Compound	Space group	System	Functional	Remark	Result
C<sub>14</sub>H<sub>8</sub>N<sub>6</sub>Ni<sub>2</sub>	#15	-	r²SCAN+rVV10	-	formation enthalpy 0.08 eV per atom
Ni<sub>9</sub>WZn<sub>2</sub>	#123	-	DFT-r2SCAN	-	density of states at the Fermi level with spin-orbit coupling 0.47 per eV per atom; cohesive energy per atom with spin-orbit coupling (SOC) 4.42 eV per atom
KMgBi	P4/nmm	at 300 K	r²SCAN+rVV10	-	median speed of heat-carrying phonons along the lowest-κ direction 1.1 km/s; τ<sub>median</sub> of heat carriers along the axis of smallest κ 31 ps
AsZr<sub>2</sub>	#129	-	DFT-HSE06	-	volume 19.6 Å^3/atom
C<sub>5</sub>H<sub>3</sub>At<sub>2</sub>N	#42	-	HSE06+D3(BJ)	-	calculated VBM–CBM gap 3.42 eV
B4N3P	P3m1	-	r²SCAN-L	-	volume 7.3 Å^3/atom
CoRb<sub>2</sub>S<sub>4</sub>Ti	#70	-	DFT-HSE06	-	calculated VBM–CBM gap 2.83 eV
ordered Ba<sub>0.5</sub>Sr<sub>0.25</sub>Ca<sub>0.25</sub>	#35	-	DFT-PBEsol	-	electronic density of states near the Fermi level (within about 0.2 eV) 1.224 states/eV per atom; Hill-averaged shear modulus G<sub>H</sub> 5.57 GPa; Young's modulus E in the Hill approximation 14.36 GPa; direction-averaged Drude plasma frequency 2.177 eV; ρ<sub>0λ</sub> averaged over transport directions 34.06 10⁻¹⁶ Ω m²; Voigt-Reuss-Hill Poisson ratio ν<sub>VRH</sub> 0.289
GeK<sub>2</sub>Se<sub>3</sub>	#2	N dopant on a Se site (N<sub>Se</sub>), 2i, frac. coords. 0.28 0.96 0.47, growth conditions minimizing the defect's E<sub>form</sub>	r²SCAN+rVV10 with HSE06 band edges	-	energy of defect formation with the Fermi level at the gap centre 2.74 eV
F<sub>6</sub>SnTl<sub>2</sub>	#225	-	DFT-PBEsol	doubtful	hole effective mass m<sub>h</sub>* harmonically averaged over directions 1.335 m0
AlIn<sub>2</sub>Sn<sub>3</sub>Y<sub>2</sub>	#47	-	DFT-r2SCAN	-	volume 24.4 Å^3/atom
Sn6SiC	P3m1	-	GFN1-xTB (tight binding)	without LO-TO splitting	maximum zone-center phonon frequency (no LO-TO splitting) 534 cm-1
Ca(SCN)2	C2/c	Ca vacancy, in equilibrium with the phases into which the crystal would decompose	r²SCAN with HSE06 band edges	-	formation energy in the 0 charge state with the Fermi level at the valence band maximum 3.61 eV; formation energy in the -1 charge state with the Fermi level at the valence band maximum 3.85 eV; formation energy in the -2 charge state with the Fermi level at the valence band maximum 5.58 eV
Pa-3 PdAs2(100) on Pnma Cr3C2(001)	-	-	r²SCAN+rVV10	-	work of separation (WoS) 2.94 J/m²; shortest distance across the interface 2.34 Å; contact potential difference Φ(PdAs<sub>2</sub>) − Φ(Cr<sub>3</sub>C<sub>2</sub>) 0.09 eV
C<sub>2</sub>MoV	#194	-	DFT-r2SCAN	-	net magnetic moment μ 0.00 μ_B/atom
Ba<sub>3</sub>Fe<sub>2</sub>LaO<sub>9</sub>	#164	-	r²SCAN+U	-	magnetisation μ<sub>0M</sub> 0.38 T; spin polarisation P(E<sub>F</sub>) 100 %
Cl<sub>8</sub>Mn<sub>3</sub>Na<sub>2</sub>	#166	at T = 300 K	r²SCAN+U	-	κ<sub>L</sub> ∥ a (within one 100 nm grain) 1.4 W/m·K; grain-interior phonon thermal conductivity parallel to b at 100 nm grain size 1.4 W/m·K; c-axis κ<sub>ph</sub> within one 100 nm crystallite 0.93 W/m·K
Ba<sub>2</sub>O<sub>8</sub>Pb<sub>3</sub>	#12	-	DFT-r2SCAN	-	bulk modulus B<sub>0</sub> 87 GPa
Nb<sub>3</sub>O<sub>20</sub>TaV<sub>4</sub>	#6	holes	r²SCAN + SOC	-	maximum S²σ/τ at 300 K 12 ×10¹⁰ W/(m K² s); maximum S²σ/τ at 600 K 19 ×10¹⁰ W/(m K² s); maximum S²σ/τ at 900 K 23 ×10¹⁰ W/(m K² s)
AlB2-type zirconium diboride	-	-	r²SCAN+SOC	-	electronic density of states near the Fermi level (within about 0.2 eV) 0.102 states/eV per atom
AuSbSn	#31	-	DFT-HSE06	doubtful: it includes the strain energy of another functional's geometry	formation enthalpy -0.08 eV per atom
BaAg2SiTe2Se2	Fmm2	-	r²SCAN+rVV10 shifted to the HSE06 gap	-	refractive index n (λ → ∞) 2.71; electronic contribution to the dielectric constant 7.32; refractive index n (λ = 589 nm) 3.05; long-wavelength birefringence 0.262; Δn(589 nm) 0.396; direct absorption edge (α = 1 μm⁻¹) 2.21 eV
Nb2WSi6	C222	-	DFT-HSE06	-	volume 14.0 Å^3/atom
Br<sub>2</sub>Cs<sub>2</sub>I<sub>4</sub>V	#2	-	DFT-HSE06	-	calculated VBM–CBM gap 1.04 eV
2H-tungsten ditelluride	#194	-	r²SCAN+rVV10	-	elastic stiffness C11 140 GPa; elastic stiffness C12 27.0 GPa; elastic stiffness C13 11.2 GPa; elastic stiffness C33 44.6 GPa; elastic stiffness C44 19.0 GPa
Co<sub>4</sub>CuInSe<sub>8</sub>	#216	at T = 300 K	DFT-r2SCAN	-	wavenumber below which modes carry 50% of the heat in a polycrystal with 100 nm grains 56 cm-1; wavenumber below which modes carry 90% of the heat in a polycrystal with 100 nm grains 134 cm-1
Cu2ScInO4	R-3m	-	r²SCAN+D3(BJ)-ATM	doubtful	hole effective mass m<sub>h</sub>* harmonically averaged over directions 8.373 m0
bismuth orthoborate	#14	interstitial H atom (H<sub>i</sub>), at the allowed chemical potentials that minimize its formation energy	r²SCAN with HSE06 band edges	-	formation energy in the +1 charge state with the Fermi level at the valence band maximum -1.23 eV; formation energy in the 0 charge state with the Fermi level at the valence band maximum 2.21 eV; formation energy in the -1 charge state with the Fermi level at the valence band maximum 4.25 eV
Cl<sub>8</sub>Fr<sub>3</sub>Mn<sub>2</sub>	#12	-	r²SCAN+U+rVV10	-	Mn 3d orbital occupancy per atom 5.1; manganese 3d band centre (filled states only, Fermi level at zero) -3.09 eV; Cl 3p orbital occupancy per atom 5.6; chlorine 3p band centre (filled states only, Fermi level at zero) -2.01 eV
Ag<sub>4</sub>CoY<sub>5</sub>	#123	-	DFT-HSE06	-	net magnetic moment μ 0.11 μ_B/atom
titanium trialuminide	#139	dilute Sn solute	DFT-r2SCAN	it replaces Al; with a chemical potential of -0.34 eV for the replaced atom	heat of solution with respect to the pure elemental solute 0.20 eV
BeCu<sub>2</sub>GeSe<sub>4</sub>	#82	-	PBEsol0	-	calculated VBM–CBM gap 2.27 eV